Simulation summary

Calculations on trigonal ordered Sr₀.₅Ca₀.₅MgSn (P3̄m1) with r²SCAN yield a DOS at the Fermi level of 0.13 per eV per atom.